## AlN(10-10)/SrCaSi(100)
r2SCAN+rVV10 with HSE06 band edges results
valence-band offset (AlN minus SrCaSi): -3.10 eV
conduction-band offset (AlN minus SrCaSi): 1.70 eV

## TiPtCuAl (space group F-43m)
AM05 results
lowest optical-branch frequency at the BZ center (negative for an imaginary mode): 100.0 1/cm